Compound & Space group & Method & Distance to the next valence band of its spin [eV] & Distance to the valence top of the other spin [eV] \\
\hline
MnTiF$_6$·6H$_2$O & #148 & r²SCAN+U+rVV10 & 0.00 & 2.32 \\